Computed values

TiGeO₄ (space group I-4m2, no. 119) by DFT-r2SCAN → V/N 11.0 Å^3/atom
IrGe₂ (space group Pnnm, no. 58) by DFT-r2SCAN → plasma energy 5.03 eV, root-mean-square Fermi velocity 6.58 ×10⁵ m/s, λ × ρ_0 13.4 ×10⁻¹⁶ Ω m², plasma frequency along the direction where it is lowest 3.75 eV, maximum plasma frequency 6.77 eV, resistivity scaling figure of merit ρλ for the best axis 7.86 ×10⁻¹⁶ Ω m²
La2Cu7Al (space group P-4m2) by DFT-r2SCAN → elastic tensor component C11 119 GPa, elastic tensor component C12 64.2 GPa, elastic tensor component C13 88.7 GPa, elastic tensor component C33 113 GPa, elastic tensor component C44 28.6 GPa, elastic tensor component C66 5.1 GPa
Ga₂Al₂PSb₃ (space group Cm, no. 8) by DFT-PBEsol → frequency of the lowest Γ-point optical mode (negative values denote imaginary frequencies) 46.22 cm^-1